tin germanide SnGe3 [P-4m2, tetragonal], -0.5% biaxial strain in the (001) plane / HSE06 / DOS within ~0.2 eV of E_F 0.010 states/eV per atom
Y2AuZn [Fm-3m] / SCAN+rVV10 / DOS within ~0.2 eV of E_F 0.575 states/eV per atom / mean Fermi velocity ⟨v_F⟩ 5.189 10⁵ m/s
Ti-Cr compound TiCr2 [Fd-3m, cubic] / HSE06 / DOS within ~0.2 eV of E_F 0.329 states/eV per atom
L21 TaNi2Ga / r2SCAN+rVV10 / DOS within ~0.2 eV of E_F 0.508 states/eV per atom / mean Fermi velocity ⟨v_F⟩ 3.922 10⁵ m/s
Ni-Au-Al compound Ni2AuAl [P4/mmm, tetragonal] / SCAN (remark: doubtful: the average over energy may be far from the value at the Fermi level itself, and can even change the other way) / DOS within ~0.2 eV of E_F 0.441 states/eV per atom / mean Fermi velocity ⟨v_F⟩ 2.158 10⁵ m/s
TiW2CN2 [Amm2, orthorhombic] / rMS-RPBEl / DOS within ~0.2 eV of E_F 0.058 states/eV per atom
Mg-Y compound Mg2Y3 [P4/mmm, tetragonal], at 1.5 GPa / optPBE-vdW / DOS within ~0.2 eV of E_F 1.303 states/eV per atom
CuAl2-type FeGe2, +1.5% shear strain between [110] and [001] / AM05+SOC / DOS within ~0.2 eV of E_F 0.519 states/eV per atom / largest local magnetic moment (spin contribution) 1.172 Bohr magnetons / largest magnitude of the atomic orbital moment μ_L 0.037 Bohr magnetons; vs experimental value: unstrained FeGe2 (I4/mcm): ordered moment 1 μB (for Fe, 4.2 K, approximate)
lead oxide PbO2 [C2/m, monoclinic] / PBEsol / DOS within ~0.2 eV of E_F 0.136 states/eV per atom
Y2Al [Pnma], (001) surface, 9.4 Å film / mBEEF / DOS within ~0.2 eV of E_F 0.932 states/eV per atom
Ni3P [Cmcm], (001) surface, 9.9 Å film / OFR2 / DOS within ~0.2 eV of E_F 0.619 states/eV per atom
Mg-Cd-In-Bi compound MgCdInBi [Pmmm, orthorhombic], -1.6% uniaxial strain along [001] / PBEsol / DOS within ~0.2 eV of E_F 0.421 states/eV per atom / mean Fermi velocity ⟨v_F⟩ 9.266 10⁵ m/s / E_strain 0.968 meV per atom / uniaxial tensile stress (negative in compression) -0.628 GPa
yttrium iron gallium carbide YFe2Ga2C [P4/mmm, tetragonal] / LDA / DOS within ~0.2 eV of E_F 0.651 states/eV per atom / Voigt–Reuss–Hill shear modulus 120.9 GPa / VRH Young's modulus 297.8 GPa / elastic stiffness coefficient c11 391.2 GPa / elastic stiffness coefficient c12 115.8 GPa / elastic stiffness coefficient c13 99.35 GPa
Sc3PtGa2Al3 [P-62m] / PBEsol / DOS within ~0.2 eV of E_F 0.264 states/eV per atom / Voigt–Reuss–Hill shear modulus 78.96 GPa / VRH Young's modulus 191.1 GPa / elastic stiffness coefficient c11 197.9 GPa / elastic stiffness coefficient c12 52.19 GPa / elastic stiffness coefficient c13 72.20 GPa
titanium oxide Ti4O5 [I4/m, tetragonal] / MS-B86bl / DOS within ~0.2 eV of E_F 0.433 states/eV per atom
Ti2WCo3Ge3 [Amm2], (010) surface, 5.2 Å film / PBEsol / DOS within ~0.2 eV of E_F 1.093 states/eV per atom / spin polarization near E_F -25.08 % / largest local magnetic moment (spin contribution) 0.721 Bohr magnetons